DFT results

According to PBEsol+DMFT, Fe₂HfSn₃ (Cmmm, no. 65) has an electronic heat capacity coefficient γ of 16.458 mJ/(mol K²).